Simulation summary

Q: What does r2SCAN give for Hg2MgS3 in Cc, no. 9 (ε = +3.6% along [010], all other strain components zero)?
A: The lowest optical phonon frequency at Γ (imaginary shown as negative) is 25.03 cm^-1.

Task: estimate the r²SCAN+rVV10 with HSE06 band edges result for the point defect N_S in CdMg2SeS2 in Cmc21, no. 36 (in the growth limit that most favours this defect).
Answer: defect formation energy with EF halfway between the VBM and CBM 2.07 eV

Q: What does r²SCAN+U+rVV10 give for PdMnO4 in C2/m, no. 12 (evaluated at temperature T = 600 K)?
A: The median mean free path Λ of thermal energy carriers is 46 nm, the median phonon group velocity (heat-carrying modes) is 4.4 km/s and the thermal-conductivity-weighted median phonon lifetime is 9.1 ps.

Q: What does r2SCAN give for In3Se2SF3 in R32, no. 155?
A: The density ρ is 5.910 g cm⁻³, the average nearest-neighbour interatomic distance is 2.376 Å, the a is 6.671 Å, the cell length c is 12.94 Å and the mean bond length between the In site and its 3 nearest neighbours is 2.330 Å.

Task: estimate the HSE06 result for Ag2Ba2S2Se in C2/m, no. 12.
Answer: formation energy from the elements -1.37 eV atom⁻¹

Q: What does r2SCAN give for Co2SiP in P21/c?
A: The electric field gradient (EFG) Vzz at silicon nuclei is 2.91 ×10²¹ V/m², the asymmetry parameter η of the Si EFG tensor is 0.95, the electric field gradient (EFG) Vzz at phosphorus nuclei is -4.44 ×10²¹ V/m² and the asymmetry parameter η of the P EFG tensor is 0.17.

Q: What does r2SCAN give for Cu3Ga4 in C2/m?
A: The absorption cross section per particle volume (C_abs/V) for a small sphere immersed in water, 400 to 700 nm is 9.4 μm²/μm³ and the absorption cross section per particle volume (C_abs/V) for a small sphere immersed in water, 700 to 1350 nm is 2.8 μm²/μm³.

Task: estimate the r²SCAN+rVV10 result for Ni3RhSe8 in P-3m1, no. 164.
Answer: cell volume per atom 18.5 Å^3/atom

Q: What does r2SCAN give for Ir3Y5 in P63/mcm, no. 193?
A: The CIELAB lightness is 78, the color coordinate a* is 2, the CIELAB yellow-blue coordinate b* is 1 and the C* value in CIELAB color space is 2.

Q: What does r2SCAN give for Sn4Zn2Ba3 in C2/m, no. 12?
A: The cell volume per atom is 32.9 Å^3/atom.

Q: What does r²SCAN+rVV10 give for SnMnS4 in P2/m, no. 10?
A: The hull distance is 46 meV/atom, the cohesive energy per atom is 3.82 eV atom⁻¹, the density ρ is 4.04 g cm⁻³ and the E_form (SOC) is -0.612 eV atom⁻¹.

Task: estimate the r2SCAN result for a PaP2(100) slab in P4/nmm, no. 129 (PaP2 termination above PaP2).
Answer: γ_surf 1.47 J/m2